formula, space group, functional, remark, alloy formation enthalpy from the P6/mmm parent compounds VB2 and MoB2 [meV/atom]
vanadium molybdenum boride VMo2B6, "R-3m, No. 166", GGA-PBEsol, doubtful: the cell and its end members may not have kept one structure, 7.234